DFT results

| Crystal | Symmetry | Case | Theory | Remark | Result | measured |
|---|---|---|---|---|---|---|
| trigonal Ga₃Sr₃SbSi₂O₁₄ | No. 150 | Va_O, on the 6g position, fractional coordinates 0.09, 0.22, 0.77 | DD-RSH-CAM | From another starting structure this defect rearranged the whole cell, so a lower form exists, its energies are upper limits, and its levels may be wrong | (+2/0) transition level above the valence band 4.15 eV; (+2/0) transition level below the conduction band 3.44 eV | - |
| tetragonal AlMg₂CuSe₄ | No. 121 | N_Se | HSE06 hybrid DFT | further charges may be stable | (0/-1) acceptor level above the valence band 0.45 eV; (0/-1) acceptor level below the conduction band 2.26 eV | - |
| tetragonal CuSrSeF | No. 129 | Br_Se | r2SCAN with HSE06 band edges | - | (+1/-1) transition level above the valence band 2.04 eV; (+1/-1) transition level below the conduction band 0.45 eV | - |
| Cd2Si2AsP3 | C2 | P vacancy, site 4c at 0.25 0.24 0.3 | HSE06 hybrid DFT | further charges may be stable | (+3/+1) transition level above the valence band 0.18 eV; (+3/+1) transition level below the conduction band 1.73 eV; (+1/0) donor level above the valence band 0.86 eV; (+1/0) donor level below the conduction band 1.05 eV; (0/-1) acceptor level above the valence band 0.95 eV; (0/-1) acceptor level below the conduction band 0.96 eV | - |
| silicon-I | - | Zn_Si–In_Si center | r2SCAN meta-GGA | - | (0/-1) acceptor level above the valence band 0.17 eV | - |
| melt-quenched amorphous Zr₂Al₂O₇ | - | Cᵢ, arithmetic mean over sites | HSE06 hybrid DFT | this method failed its lab check; a learned potential made the glass; often metastable | (+1/-1) transition level above the valence band 3.52 eV; (+1/-1) transition level below the conduction band 1.76 eV | - |
| orthorhombic strontium thioaluminate | No. 70 | Si_Al, Wyckoff position 32h (0.12, 0.26, 0.75) | r2SCAN with HSE06 band edges | further charges may be stable | (+1/-1) transition level above the valence band 3.53 eV; (+1/-1) transition level below the conduction band 1.28 eV; (-1/-3) transition level above the valence band 4.75 eV; (-1/-3) transition level below the conduction band 0.06 eV | - |
| tetragonal AgLaOTe | No. 129 | N_O | HSE06 hybrid DFT | - | (0/-1) acceptor level above the valence band 0.03 eV; (0/-1) acceptor level below the conduction band 2.37 eV | - |
| LaCuHf2N4 | Cmcm | Hf on Cu's site | HSE06 hybrid DFT | further charges may be stable | (+3/+2) triple donor level above the valence band 0.97 eV; (+3/+2) triple donor level below the conduction band 0.03 eV; (+2/+1) double donor level above the valence band 0.99 eV; (+2/+1) double donor level below the conduction band 0.01 eV; (+1/0) donor level above the valence band 1.01 eV; (+1/0) donor level below the conduction band 0.00 eV | - |
| monoclinic WYN₃ | No. 11 | Nb_W | HSE06 hybrid DFT | further charges may be stable | (+3/-1) transition level above the valence band 0.62 eV; (+3/-1) transition level below the conduction band 1.77 eV | - |
| cubic AuCa₂Sb | No. 225 | Sn_Sb | HSE06 hybrid DFT | - | (0/-1) acceptor level above the valence band 0.00 eV; (0/-1) acceptor level below the conduction band 0.36 eV | - |
| tetragonal AlPd₂Ti₂Sb | No. 122 | Ge_Sb | r2SCAN with HSE06 band edges | - | (0/-1) acceptor level above the valence band 0.09 eV; (0/-1) acceptor level below the conduction band 0.78 eV | - |
| tetragonal ZnBeSi₂P₄ | No. 82 | Si_Be | HSE06 hybrid DFT | further charges may be stable | (+2/+1) double donor level above the valence band 1.44 eV; (+2/+1) double donor level below the conduction band 0.53 eV | - |
| melt-quenched amorphous ZrSiO₄ | - | C_O, arithmetic mean over sites | r2SCAN meta-GGA | the same calculation in HSE06 failed its lab check; a learned potential made the glass | (+2/+1) double donor level above the valence band 2.14 eV; (+1/0) donor level above the valence band 2.49 eV; (0/-1) acceptor level above the valence band 2.92 eV; (-1/-2) double acceptor level above the valence band 3.06 eV; (+2/0) transition level above the valence band 2.32 eV; (+1/-1) transition level above the valence band 2.71 eV | - |
| monoclinic Sr₄SeS₃ | No. 12 | Seᵢ | HSE06 hybrid DFT | - | (+2/+1) double donor level above the valence band 0.34 eV; (+2/+1) double donor level below the conduction band 2.93 eV; (+1/0) donor level above the valence band 0.36 eV; (+1/0) donor level below the conduction band 2.92 eV | - |
| tetragonal AlZn₂CuS₄ | No. 121 | Ni_Zn | DD-RSH-CAM | - | (+1/0) donor level above the valence band 0.88 eV; (+1/0) donor level below the conduction band 3.06 eV; (0/-1) acceptor level above the valence band 3.40 eV; (0/-1) acceptor level below the conduction band 0.54 eV | - |
| monoclinic Sr₅SeS₄ | No. 12 | Va_S, Wyck. 4i, x/a = 0.4, y/b = 0, z/c = 0.1 | DD-RSH-CAM | further charges may be stable | (+2/+1) double donor level above the valence band 2.09 eV; (+2/+1) double donor level below the conduction band 1.98 eV; (+1/0) donor level above the valence band 3.24 eV; (+1/0) donor level below the conduction band 0.83 eV | - |
| Si2N2O | Cmc21 | Al on Si's site next to O on N's site | HSE06 hybrid DFT | the host may rearrange around Al_Si–O_N(-2) | (0/-2) transition level above the valence band 5.49 eV; (0/-2) transition level below the conduction band 1.12 eV | - |
| Zn2TeSe | R3m | Se on Zn's site, site 3a at 0 0 0 | HSE06 hybrid DFT | - | (+2/+1) double donor level above the valence band 0.04 eV; (+2/+1) double donor level below the conduction band 1.51 eV; (+1/0) donor level above the valence band 0.29 eV; (+1/0) donor level below the conduction band 1.26 eV; (0/-2) transition level above the valence band 1.11 eV; (0/-2) transition level below the conduction band 0.44 eV | - |
| SiC | P63mc | B on C's site, site 2a at 0 0 0.17 | r2SCAN with HSE06 band edges | - | (+1/0) donor level above the valence band 0.47 eV; (+1/0) donor level below the conduction band 2.40 eV; (0/-1) acceptor level above the valence band 1.02 eV; (0/-1) acceptor level below the conduction band 1.85 eV | SiC (6H, P63mc): defect level above the valence band 0.73 eV (for B, acceptor, optical ionisation), defect level above the valence band 0.73 eV (for B, acceptor, optical ionisation energy) |
| In7GaO12 | C2/c | F on O's site, site 8f at 0.13 0.37 0.04 | HSE06 hybrid DFT | - | (+1/0) donor level above the valence band 2.63 eV; (+1/0) donor level below the conduction band 0.02 eV | - |
| half-Heusler PtTiGe | No. 216 | Va_Ge | DD-RSH-CAM | - | (+2/+1) double donor level above the valence band 0.32 eV; (+2/+1) double donor level below the conduction band 1.08 eV; (-1/-2) double acceptor level above the valence band 0.94 eV; (-1/-2) double acceptor level below the conduction band 0.45 eV; (-2/-3) triple acceptor level above the valence band 1.00 eV; (-2/-3) triple acceptor level below the conduction band 0.39 eV | - |
| monoclinic Zn₂HgSe₃ | No. 9 | Li_Hg | HSE06 hybrid DFT | - | (0/-1) acceptor level above the valence band 0.04 eV; (0/-1) acceptor level below the conduction band 1.40 eV | - |
| Sr2CrN3 | P-1 | O on N's site, site 2i at 0.4 0.84 0.91 | r2SCAN with HSE06 band edges | further charges may be stable | (+1/0) donor level above the valence band 1.05 eV; (+1/0) donor level below the conduction band 0.90 eV | - |
| enargite-type copper selenophosphate | - | Cuᵢ | r2SCAN with HSE06 band edges | further charges may be stable | (+1/-1) transition level above the valence band 0.81 eV; (+1/-1) transition level below the conduction band 0.25 eV | - |
| BaMgBiF | P4/nmm | interstitial H | r2SCAN+rVV10 with HSE06 band edges | further charges may be stable | (+1/-1) transition level above the valence band 0.41 eV; (+1/-1) transition level below the conduction band 1.09 eV | - |
| alpha-germanium | - | Be_Ge | DD-RSH-CAM | further charges may be stable | (0/-1) acceptor level above the valence band 0.01 eV; (0/-1) acceptor level below the conduction band 0.68 eV; (-1/-2) double acceptor level above the valence band 0.05 eV; (-1/-2) double acceptor level below the conduction band 0.64 eV | Ge (Fd-3m): defect level above the valence band 24.81 meV (for Be, acceptor, optical ionisation energy), defect level above the valence band 24.81 meV (for Be, acceptor), defect level above the valence band 24.81 meV (for Be, double acceptor, first level, optical ionisation), defect level above the valence band 58.02 meV (for Be, singly ionized double acceptor, optical absorption) |
| tetragonal aluminum tantalate | No. 109 | Va_O, Wyckoff site 8b, x = 0, y = 0.2, z = 0.25 | HSE06 hybrid DFT | further charges may be stable | (+2/+1) double donor level above the valence band 3.41 eV; (+2/+1) double donor level below the conduction band 0.87 eV; (+1/0) donor level above the valence band 3.99 eV; (+1/0) donor level below the conduction band 0.29 eV | - |
| rhombohedral CaSiB₂O₆ | No. 148 | Va_Ca | r2SCAN with HSE06 band edges | - | (+4/+3) transition level above the valence band 0.24 eV; (+4/+3) transition level below the conduction band 7.61 eV; (-1/-2) double acceptor level above the valence band 2.47 eV; (-1/-2) double acceptor level below the conduction band 5.38 eV | - |
| Al2TeSe2 | I41md | Se on Te's site | r2SCAN+rVV10 with HSE06 band edges | - | (+1/0) donor level above the valence band 0.15 eV; (+1/0) donor level below the conduction band 3.14 eV | - |
| monoclinic ZnCdSe₂ | No. 8 | N_Se, site 2a: 0.67 0 0.53 | r2SCAN+rVV10 with HSE06 band edges | - | (0/-1) acceptor level above the valence band 0.08 eV; (0/-1) acceptor level below the conduction band 1.77 eV | - |
| melilite-type ZnBa₂Ge₂O₇ | - | F_O, frac. coords [0.08, 0.18, 0.81], Wyckoff symbol 8f | r2SCAN with HSE06 band edges | - | (+1/-1) transition level above the valence band 3.44 eV; (+1/-1) transition level below the conduction band 1.60 eV | - |